barium iron tantalate (Fm-3m)
functional: PBEsol
remark: other calculations of this phase find no net moment
magnetic moment per formula unit: 4.99 μB

Li6BP(PO4)2 (Pm)
functional: r2SCAN+rVV10
magnetic moment per formula unit: 0.00 μB

CsNb18C9O6 (P-31m)
functional: r²SCAN
magnetic moment per formula unit: 0.00 μB

Ag2AuIn4Sn2 (P-3m1)
functional: r²SCAN
magnetic moment per formula unit: 0.00 μB

Zn3Sb2P4 (Pc)
functional: r2SCAN+rVV10
magnetic moment per formula unit: 0.00 μB

CsCl-type cobalt monosilicide
functional: PBE
magnetic moment per formula unit: 0.60 μB

Sr4Ti3GeO12 (R-3m)
functional: r²SCAN
magnetic moment per formula unit: 0.00 μB

Ca2TiO4 (I4/mmm)
functional: r²SCAN
magnetic moment per formula unit: 0.00 μB

TlAlSiO4 (P21/c)
functional: r²SCAN
magnetic moment per formula unit: 0.00 μB

Ag8BrCl (Amm2)
functional: r²SCAN
magnetic moment per formula unit: 0.00 μB

La2LuAl3 (P63/mmc)
functional: r²SCAN
magnetic moment per formula unit: 0.00 μB

Tl2Mg2Te3 (P-3m1)
functional: r2SCAN+rVV10
magnetic moment per formula unit: 0.00 μB